DFT results

Calculations on Y-site Zr in LaYZn₂As₂O₂ in P4mm, tetragonal with r2SCAN with HSE06 band edges yield a trap level E$_t$ − E$_v$ (0/+1) of 1.24 eV and a trap depth E$_c$ − E$_t$ (0/+1) of 0.33 eV.
With r2SCAN+rVV10, we obtain for (NH4)2SrFe(CN)6·2H2O in C2/c an elastic modulus c$_{11}$ of 50.1 GPa, an elastic modulus c$_{12}$ of 29.3 GPa, an elastic modulus c$_{13}$ of 30.1 GPa, an elastic modulus c$_{22}$ of 53.4 GPa, an elastic modulus c$_{23}$ of 33.1 GPa and an elastic modulus c$_{33}$ of 47.2 GPa.
With DFT-r2SCAN, we obtain for lithium aluminum ditelluride in #164 an electron effective mass of 0.29 mₑ.
Calculations on LaPdZn$_6$ in #123 with DFT-r2SCAN yield a color coordinate L* of 88, a CIELAB a* (+ red, − green) of -4, a yellowness (b*) of 7 and a C* of 8.